r2SCAN+U gives Tb2CuB8O16 (space group P21/c) a Cu local moment (4f moments not included) of 0.74 Bohr magnetons. r2SCAN+rVV10 predicts that CdHg3Te4 (space group I-42m) has an atomic volume of 34.7 Å³/atom.